Calculated properties

Q: What does vdW-DF-cx give for Ta$_4$MoSe$_{10}$ (tantalum molybdenum selenide) in Cm, No. 8?
A: The average DOS within approximately ±0.4 eV of the Fermi level is 0.475 states/eV per atom.

Q: What does r2SCAN+rVV10 shifted to the HSE06 gap give for CsCrP2Se2S5 in C2?
A: The refractive index (589 nm, 3° from c) is 2.35, the refractive index n$_b$ at 589 nm is 2.47 and the refractive index n for 589 nm light polarised nearly normal to the b–c plane is 2.60.

Task: estimate the GGA-PBEsol result for Pd2Cu2InSn in I4mm (+1.6% biaxial strain in the (110) plane, other dimensions held).
Answer: softest optical mode frequency at q = 0 (negative if unstable) 71.60 1/cm

Task: estimate the r²SCAN result for Fe3Co in P2/m.
Answer: absorption cross section per unit volume of a small sphere in water from 400 to 700 nm 15 μm²/μm³ and absorption cross section per unit volume of a small sphere in water from 700 to 1350 nm 5.5 μm²/μm³

Q: What does r²SCAN give for AlCr2Se4 in Fd-3m?
A: The electric field gradient asymmetry η at the selenium nucleus is 0.00.

Q: What does r2SCAN+U give for MgTi$_8$O$_{16}$ (magnesium titanium oxide) in P1, No. 1?
A: The incompressibility is 149 GPa.

Task: estimate the r²SCAN result for Ge1 Mo1 O6 Sn1 in P4$_2$nm, No. 102 (temp. 600 K).
Answer: κ$_L$,a 5.3 W/m-K, phonon thermal conductivity along b 5.3 W/m-K and lattice part of the thermal conductivity along c 6.0 W/m-K

Q: What does r2SCAN with HSE06 band edges give for a native Ge interstitial (Ge$_{i}$) in eulytine-type Bi$_4$Ge$_3$O$_{12}$?
A: The (4+/2+) thermodynamic transition level above the valence band edge is 1.93 eV, the (4+/2+) thermodynamic transition level below the conduction band edge is 3.02 eV, the (2+/0) thermodynamic transition level above the valence band edge is 2.80 eV, the (2+/0) thermodynamic transition level below the conduction band edge is 2.16 eV, the (0/2-) thermodynamic transition level above the valence band edge is 3.65 eV and the (0/2-) thermodynamic transition level below the conduction band edge is 1.30 eV.

Task: estimate the r²SCAN result for O8 Sr1 Te3(120) in P4$_2$/m, No. 84 (remark: may be polar).
Answer: surface energy σ 0.84 J/m^2

Task: estimate the r²SCAN result for Ti2AuGa2 in P4/mbm.
Answer: electron occupation of the 4p subshell per gallium atom 2.6 and gallium 4p band centre (filled states only, Fermi level at zero) -3.49 eV

Q: What does r²SCAN give for Fe4Ni5Pt2 in C2/m?
A: The net magnetization is 1.47 Bohr magnetons per atom.

Task: estimate the r2SCAN+rVV10 with HSE06 band edges result for hexagonal LaSeF(10$\bar{1}$0)/α-Li$_3$N(10$\bar{1}$0).
Answer: VBO (film relative to the substrate) -0.72 eV and CBO (film relative to the substrate) -0.28 eV